IrRhHgGa (F-43m, No. 216) by vdW-DF2 -> lowest optical phonon at the zone centre (negative if imaginary) 79.79 cm⁻¹